{"compound": "ZnTaO3F", "space_group": "P-1", "system": "at 300 kelvin", "method": "DFT-r2SCAN", "cubic forces at classical thermal displacements percent of harmonic": 15, "four phonon percent of heat carrying phonons scattering": 18, "tunnelling percent of conductivity": 14}
{"compound": "VPd2Au", "space_group": "I4/mmm", "method": "DFT (LDA)", "shear modulus [GPa]": 89, "Young's modulus [GPa]": 236}
{"compound": "MgCd2TeSe2", "space_group": "I-4m2", "method": "r2SCAN+rVV10", "calculated band gap [eV]": 1.42}
{"compound": "perovskite Ti3AlN (110)/tetragonal ZnSnAs2 (110)", "method": "r2SCAN+rVV10", "remark": "this method failed a lab check: work of separation", "work of separation [J/m²]": 3.33}